Computed values

formula & space group & functional & ħω_p [eV] & root-mean-square Fermi velocity [×10⁵ m/s] & bulk resistivity × electron mean free path [×10⁻¹⁶ Ω m²] & lowest free-carrier plasma energy [eV] & largest intraband plasma frequency [eV] & product of resistivity and electron mean free path along the most favourable axis [×10⁻¹⁶ Ω m²] \\
\hline
V$_4$AuC$_3$ & P6$_3$/mmc, no. 194 & r²SCAN & 2.91 & 2.38 & 15.7 & 2.14 & 3.23 & 13.0 \\
Ag7S5 & C2/m & r²SCAN & 3.14 & 4.84 & 25.5 & 1.15 & 5.10 & 10.0 \\
TiNb5 & Cmmm & r²SCAN & 6.22 & 4.02 & 5.53 & 5.39 & 6.70 & 4.66 \\
YRhSb & Pnma, no. 62 & r²SCAN & 3.63 & 4.92 & 19.1 & 2.99 & 4.44 & 12.3 \\
La$_2$Pt$_4$GeAs$_3$ & P$\bar{4}$m2, no. 115 & r²SCAN & 3.87 & 5.50 & 19.3 & 2.80 & 4.31 & 15.8 \\
Zr$_2$Au$_2$Ga$_3$ & Cmcm, no. 63 & r²SCAN & 2.88 & 3.88 & 26.7 & 2.67 & 3.05 & 22.3 \\
NdCu4P2 & Pnnm & r²SCAN & 2.25 & 3.91 & 41.0 & 2.15 & 2.31 & 37.3 \\
Y2PdPt3Ga4 & P-4m2 & r²SCAN & 4.22 & 4.99 & 15.0 & 2.51 & 4.85 & 11.4 \\
VRhIr$_2$ & Cmcm, no. 63 & r²SCAN & 4.82 & 5.50 & 12.2 & 4.52 & 5.25 & 9.93 \\
Ca$_3$AgIn$_2$ & Cmmm, no. 65 & r²SCAN & 5.45 & 7.85 & 13.8 & 5.12 & 5.81 & 11.7 \\
CaNiGe$_2$Si & I4mm, no. 107 & r²SCAN & 5.06 & 7.21 & 14.9 & 4.48 & 5.32 & 14.0 \\
V$_2$B$_3$ & Cmcm, no. 63 & r²SCAN & 4.56 & 4.08 & 10.3 & 4.03 & 5.07 & 8.21 \\
Sc$_5$Mg$_2$Rh$_2$Pd & P4/mbm, no. 127 & r²SCAN & 2.62 & 2.51 & 21.5 & 1.95 & 3.60 & 14.9 \\
Th$_2$Au & I4/mcm, no. 140 & r²SCAN & 3.90 & 3.75 & 13.3 & 3.63 & 4.38 & 11.3 \\
La$_6$Ag$_2$CN & P2$_1$/c, no. 14 & r²SCAN & 2.53 & 2.77 & 22.7 & 2.16 & 2.91 & 18.3 \\
SrZrSb & P4/nmm, no. 129 & r2SCAN+rVV10 & 2.11 & 3.82 & 45.6 & 0.55 & 2.56 & 31.2 \\
Sc2PS & R-3m & r²SCAN & 5.02 & 6.95 & 14.0 & 4.65 & 5.20 & 13.3 \\
Ba$_2$CuOsO$_6$ & I4/mmm, no. 139 & r2SCAN+U & 1.73 & 1.56 & 31.1 & 1.21 & 1.94 & 27.1 \\
Hf3Ir2In3 & P-62m & r²SCAN & 3.21 & 5.12 & 26.7 & 2.08 & 4.72 & 13.3 \\
Ba2IrGa2 & R-3m & r2SCAN+rVV10 & 3.00 & 3.88 & 24.2 & 1.02 & 3.61 & 17.3 \\
Ca$_2$MnRhO$_6$ & C2/m, no. 12 & r2SCAN+U & 1.76 & 1.82 & 31.5 & 1.59 & 1.91 & 29.7 \\
NbPt5Cu & P4/mmm & r²SCAN & 4.30 & 3.49 & 11.0 & 3.67 & 4.59 & 9.82 \\
CuGa$_2$Se$_4$ & P$\bar{4}$2m, no. 111 & r²SCAN & 2.61 & 3.24 & 24.4 & 1.76 & 2.94 & 20.2 \\
Hf$_2$Rh$_3$ & C2/m, no. 12 & r²SCAN & 3.13 & 4.11 & 22.5 & 2.76 & 3.54 & 18.7 \\
Hf$_2$BiSb & P4mm, no. 99 & r²SCAN & 4.32 & 5.61 & 15.6 & 3.72 & 4.59 & 14.5 \\
Ta$_3$Nb$_2$W & Imma, no. 74 & r²SCAN & 7.17 & 5.66 & 5.77 & 6.38 & 7.92 & 4.70 \\
Ta$_2$Ru$_3$Pt$_2$ & C2/m, no. 12 & r²SCAN & 3.98 & 3.79 & 12.8 & 3.44 & 4.40 & 10.9 \\
SrPd$_4$Si$_4$ & I4/m, no. 87 & r²SCAN & 2.44 & 5.17 & 47.8 & 2.12 & 2.98 & 34.3 \\
Ca$_5$PtAg$_4$ & P4/mmm, no. 123 & r²SCAN & 5.51 & 6.60 & 12.2 & 5.48 & 5.57 & 12.1 \\
MnIrPt$_6$ & C2/m, no. 12 & r²SCAN & 2.98 & 2.22 & 13.9 & 2.62 & 3.22 & 11.9 \\
BaMg$_2$Ir & Cmcm, no. 63 & r²SCAN & 3.68 & 4.93 & 19.3 & 3.21 & 4.18 & 16.8 \\
VGaAsO & P4/nmm & r²SCAN & 3.53 & 6.09 & 29.8 & 0.75 & 4.30 & 20.6 \\